DFT results

r2SCAN predicts that FeRh6Ga [C2/m, #12] has a Fe 3d partial density of states at the Fermi level per eV per Fe atom of 0.69, a Rh 4d partial density of states at the Fermi level per eV per Rh atom of 0.76, a Ga 4s partial density of states at the Fermi level per eV per Ga atom of 0.032 and a Ga 4p partial density of states at the Fermi level per eV per Ga atom of 0.15.
r2SCAN+D3(BJ) gives ZnCdO2 [P-4m2, #115] an enthalpy of mixing ΔH_mix from the F-43m end members ZnO and CdO of 22.86 meV per atom.
LDA predicts that WPd4Au [Pmmm] has a DOS within ~0.2 eV of E_F of 0.547 states/eV per atom.
r2SCAN with hybrid band edges predicts that amorphous Nb0.7Zr0.3O2.35 on 4H-SiC (remark: a learned potential made the glass; this method failed a lab check: barrier for electrons) has an electron barrier height of -0.0810 eV.
B1WC predicts that Sn4Ge2SeTe5 [P3m1, #156] has a V/N of 28.7 Å^3/atom.
r2SCAN predicts that Fe2Ni [C2/m, #12] has a DOS at the Fermi level of 0.59 per eV per atom.
r2SCAN + SOC predicts that Ca3P4 [Fdd2] (remark: The undoped crystal's own electrons and holes change the coefficient by 10 μV/K or more up to 10¹⁹ per cm³ at 900 K, and the second set's often at heavier doping and lower temperature too. Those values hang on the gap, and on giving electrons and holes the same relaxation time. r2SCAN usually makes a gap too narrow. HSE06 gives these bands a gap of 1.47 eV) has a carrier concentration n = p in the undoped material at 600 K of 8.8e+15 cm^-3 and a carrier concentration n = p in the undoped material at 900 K of 5.5e+17 cm^-3.
HSE06 gives the Ga–Hf complex (Ga_Zr–Hf_Zr) in monoclinic ZrO2 (remark: the host may rearrange around Ga_Zr–Hf_Zr(+1)) a transition level ε(1+/0) measured from the VBM of 0.47 eV and a transition level ε(1+/0) measured down from the CBM of 4.74 eV.
HSE06 with r2SCAN's spin-orbit shift gives In2Se3-oct on SnSb2Te4 (remark: unreliable, as it has next to no gap) a theoretical band gap E_g of SnSb2Te4 of 0.585 eV and a theoretical band gap E_g of In2Se3-oct of 1.50 eV.
HSE06 + SOC gives hole transport in CaGaGe [P63/mmc, #194] a thermopower S with 1e+18 carriers/cm³ at 300 K of -16 μV K⁻¹ and a thermopower S with 1e+19 carriers/cm³ at 300 K of -16 μV K⁻¹.
r2SCAN+rVV10 predicts that Rb2NaBr3 [C2/c, #15] has an enthalpy of formation of -1.88 eV atom⁻¹.
r2SCAN+rVV10 gives Sr6Bi2P [P21/c, #14] an onset of opposite-spin states below the top of the valence band of 0.28 eV and a CBM offset between the two spin channels of 0.07 eV.
r2SCAN+rVV10 with HSE06 band edges predicts that Ag2F(10-10)/Zr3GeO8(101) (remark: this method failed a lab check: a barrier's change between two metals on one substrate) has a Schottky barrier height for electrons of 2.98 eV and a Schottky barrier height for holes of 2.74 eV.
r2SCAN gives Ga4Se3 [Pnnm] a conduction-band effective mass of 0.22 mₑ.
r2SCAN gives TiMnRuRh [F-43m] a V/N of 14.2 Å^3/atom.
PBEsol gives In8Al2P8BiSb [Pm] (-1% biaxial strain in the (010) plane) a V/N of 26.1 Å^3/atom.
r2SCAN+U gives Ag2MnHCl6 [Pnnm, #58] an electric field gradient V_zz at H of 0.55 ×10²¹ V/m², a H quadrupolar asymmetry parameter η_Q of 0.03, an absolute value of the nuclear quadrupole coupling constant of hydrogen of 0.038 MHz and a highest H NQR frequency of 0.029 MHz.
r2SCAN + SOC predicts that conduction electrons in H-LaBO3 has a maximum power factor per unit relaxation time (PF/τ) at 300 K of 8.4 ×10¹⁰ W/(m K² s), a maximum power factor per unit relaxation time (PF/τ) at 600 K of 15 ×10¹⁰ W/(m K² s) and a maximum power factor per unit relaxation time (PF/τ) at 900 K of 16 ×10¹⁰ W/(m K² s).
HSE12s gives Nb2Co5NiAl4 [I4/mmm, #139] a V/N of 11.9 Å^3/atom.
PET-OMAD-S (machine-learned potential) gives AuInSn [P42/mmc, #131] a lowest zone-centre optic mode frequency (negative when imaginary) of 38.51 cm⁻¹.
r2SCAN gives Ag_i migration in zinc-blende ZnS (charge state +1) a barrier to long-range migration in three dimensions of 0.27 eV.
r2SCAN predicts that FeCo2Pt5 [Pbam, #55] has a plasma frequency of 4.36 eV, an RMS Fermi velocity of 3.98 ×10⁵ m/s, a product of electrical resistivity ρ and carrier mean free path λ of 12.8 ×10⁻¹⁶ Ω m², a min. plasma freq. of 4.05 eV, a maximum plasma frequency of 4.53 eV and a ρλ along the most favorable axis of 10.8 ×10⁻¹⁶ Ω m².
BEEF-vdW predicts that WFe5Al4 [P4/mmm] (remark: doubtful: it includes the strain energy of another functional's geometry) has an enthalpy of formation of -0.25 eV atom⁻¹.
r2SCAN predicts that LiGaSeS [Cc] has an electron effective mass at 10° from the c axis of 0.33 mₑ, a m_e*[010] of 0.35 mₑ and a CB effective mass m_e* at 10° from the a* direction of 0.37 mₑ.